First-principles data

InAlSb2 (I-42d), temperature: 600, bands: hse06, carriers: holes, doping: 19 | r²SCAN's bands fitted to HSE06's (with spin-orbit coupling) | energy gap E_g of the band structure used, at the HSE06+SOC level 1.37 eV
MgIrLi2 (P4/mmm) | LDA (remark: without LO-TO splitting) | highest Γ-point phonon frequency 477 cm-1